Simulation summary

Calculations on Ca2FeRh2 (space group Immm) with r2SCAN with spin–orbit coupling yield a magnetocrystalline anisotropy coefficient of 0.58 MJ/m³ and an E_MAE of 0.36 meV per magnetic atom.
Calculations on Ir₂CrGe (space group I4/mmm, no. 139) with r2SCAN with spin–orbit coupling yield a magnetocrystalline anisotropy coefficient of -15.3 MJ/m³ and an E_MAE of -5.3 meV per magnetic atom.
Calculations on Fe₆CoPt (space group R-3m, no. 166) with r2SCAN with spin–orbit coupling yield a magnetocrystalline anisotropy coefficient of -1.58 MJ/m³, an E_MAE of -0.14 meV per magnetic atom and a spin magnetization of 2.29 T.
With r2SCAN with spin–orbit coupling, we obtain for Mg₂MnO₄ (space group Cmmm, no. 65) a magnetocrystalline anisotropy coefficient of 0.12 MJ/m³ and an E_MAE of 0.053 meV per magnetic atom.
Calculations on TiFeRhSi (space group F-43m, no. 216) with r2SCAN with spin–orbit coupling yield a magnetocrystalline anisotropy coefficient of -0.67 MJ/m³ and an E_MAE of -0.21 meV per magnetic atom.
Calculations on Y₂MnAgC (space group P4/mmm, no. 123) with r2SCAN with spin–orbit coupling yield a magnetocrystalline anisotropy coefficient of -0.36 MJ/m³ and an E_MAE of -0.22 meV per magnetic atom.
With r2SCAN with spin–orbit coupling, we obtain for CrSiS₃ (space group R-3, no. 148) a magnetocrystalline anisotropy coefficient of 0.014 MJ/m³.
Calculations on Ba2RuIrO6 (space group R-3m) with r2SCAN with spin–orbit coupling yield a magnetocrystalline anisotropy coefficient of -2.47 MJ/m³ and an E_MAE of -2.1 meV per magnetic atom.
Calculations on MnSiN₂ (manganese silicon nitride) (space group Pna2₁, no. 33) with r2SCAN with spin–orbit coupling yield a magnetocrystalline anisotropy coefficient of 0.10 MJ/m³ and an E_MAE of 0.027 meV per magnetic atom.
Calculations on MoCr₄ (space group I4/m, no. 87) with r2SCAN with spin–orbit coupling yield a magnetocrystalline anisotropy coefficient of 0.12 MJ/m³ and an E_MAE of 0.013 meV per magnetic atom.
Calculations on Hf₂CoIr (space group P4/mmm, no. 123) with r2SCAN with spin–orbit coupling yield a magnetocrystalline anisotropy coefficient of 2.78 MJ/m³, an E_MAE of 1.2 meV per magnetic atom, an anisotropy field of 25 T, a magnetic hardness parameter √(K/(μ₀M_s²)) of 6.68, a theoretical (BH)_max of 16 kJ/m³ and a spin magnetization of 0.28 T.
With r2SCAN with spin–orbit coupling, we obtain for K₄Mn₃F₁₀ (space group I4/mmm, no. 139) a magnetocrystalline anisotropy coefficient of 0.023 MJ/m³ and an E_MAE of 0.013 meV per magnetic atom.
With r2SCAN with spin–orbit coupling, we obtain for Mn2HfS4 (space group P4122) a magnetocrystalline anisotropy coefficient of -0.019 MJ/m³ and an E_MAE of -0.0086 meV per magnetic atom.
Calculations on MnGa2Br6 (space group C2/c) with r2SCAN with spin–orbit coupling yield a magnetocrystalline anisotropy coefficient of 0.060 MJ/m³ and an E_MAE of 0.10 meV per magnetic atom.
With r2SCAN with spin–orbit coupling, we obtain for MnZnGa (space group Cmcm, no. 63) a magnetocrystalline anisotropy coefficient of 0.48 MJ/m³ and an E_MAE of 0.13 meV per magnetic atom.
Calculations on Sr₂CaRhO₆ (space group P2₁/c, no. 14) with r2SCAN with spin–orbit coupling yield a magnetocrystalline anisotropy coefficient of 0.24 MJ/m³ and an E_MAE of 0.21 meV per magnetic atom.
Calculations on KFeCl₄ (potassium tetrachloroferrate(III)) (space group Pnna, no. 52) with r2SCAN with spin–orbit coupling yield a magnetocrystalline anisotropy coefficient of 0.035 MJ/m³ and an E_MAE of 0.037 meV per magnetic atom.
Calculations on Fe₂TiIn (space group P4/mmm, no. 123) with r2SCAN with spin–orbit coupling yield a magnetocrystalline anisotropy coefficient of 1.76 MJ/m³, an E_MAE of 0.33 meV per magnetic atom, an anisotropy field of 6.4 T, a magnetic hardness parameter √(K/(μ₀M_s²)) of 2.17, a theoretical (BH)_max of 93 kJ/m³ and a spin magnetization of 0.69 T.
With r2SCAN with spin–orbit coupling, we obtain for MnIr₂Zn (space group Fm-3m, no. 225) a magnetocrystalline anisotropy coefficient of 20.2 MJ/m³ and an E_MAE of 6.9 meV per magnetic atom.
Calculations on VCoNiIr (space group Pmmm, no. 47) with r2SCAN with spin–orbit coupling yield a magnetocrystalline anisotropy coefficient of 3.09 MJ/m³, an E_MAE of 0.46 meV per magnetic atom, an anisotropy field of 37 T, a magnetic hardness parameter √(K/(μ₀M_s²)) of 9.51, a theoretical (BH)_max of 9 kJ/m³ and a spin magnetization of 0.21 T.